First-principles data

[r²SCAN] TaPt9Ga2 in P4/mmm: resistivity times mean free path along worst axis = 23.6 ×10⁻¹⁶ Ω m²